{"formula": "AuCu4Gd", "sg": "No. 216", "xc": "PBEsol", "unit cell volume (24 atoms) [Å³]": 348.9}
{"formula": "Zn4SiS6", "sg": "Cc", "xc": "MACE-MPA-0 (machine-learned potential)", "unit cell volume (Z = 4) [Å³]": 896.2}